Computed values

When ordered Hf₀.₈₇₅Zr₀.₁₂₅O₂ (#1) is calculated with DFT-r2SCAN, the density is 9.90 g/cm³, the energy above competing phases is 20 meV/atom and the cohesive energy is 7.76 eV/atom.
When Ge₀.₃₅Te₀.₃₅Se₀.₃ glass is calculated with r2SCAN+rVV10 (remark: a learned potential made the glass), the density is 4.93 g/cm³.
When Fe2Rh2H (Cmce) is calculated with DFT-r2SCAN, the density is 9.41 g/cm³, the energy above competing phases is 97 meV/atom, the cohesive energy is 4.60 eV/atom and the states at Fermi level is 0.55 per eV per atom.
When Hf₂ZrN₂ (#166) is calculated with DFT-r2SCAN, the density is 11.24 g/cm³, the energy above competing phases is -3 meV/atom, the cohesive energy is 7.21 eV/atom and the states at Fermi level is 0.27 per eV per atom.
We ran DFT-r2SCAN on Zr₂TiAl₃ (#194) and found that its density is 4.67 g/cm³.
When Lu₂Mo₂C₃ (#12) is calculated with DFT-r2SCAN, the density is 9.78 g/cm³, the energy above competing phases is 44 meV/atom, the cohesive energy is 6.56 eV/atom and the states at Fermi level is 0.29 per eV per atom.
When potassium hexafluoronickelate(IV) (K₂NiF₆) (#186) is calculated with DFT-r2SCAN, the density is 3.31 g/cm³, the energy above competing phases is 5 meV/atom and the cohesive energy is 3.76 eV/atom.
We ran r2SCAN+rVV10 on SbNOF₆ (#2) (ISPIN = 1) and found that its density is 3.67 g/cm³ and its cohesive energy is 3.68 eV/atom.